Calculated properties

We ran r2SCAN+U on Ni6Bi2O9 [P-3, #147] and found that its unit cell volume (17 atoms) is 229.5 Å³.

When Fe(C4H4N8)(SCN)2·2H2O [P-1] is calculated with r2SCAN+rVV10, the unit cell volume (29 atoms) is 317.0 Å³.